First-principles data

1. Ti6FeCo in C2/m: PBEsol conventional cell volume 228.6 Å³, number of formula units Z 2
2. ZnIn2TiN4 in P-6m2: PET-OMat-S (machine-learned potential) conventional cell volume (Z = 1) 109.1 Å³, volume per atom 13.64 Å³
3. SrFe2O5 in Pmc2_1: r²SCAN+U conventional cell volume 229.1 Å³, number of formula units Z 2, volume per atom 14.32 Å³
4. Cd5TeS4 in I-4: HSE06 conventional cell volume 543.4 Å³, number of formula units Z 2, volume per atom 27.17 Å³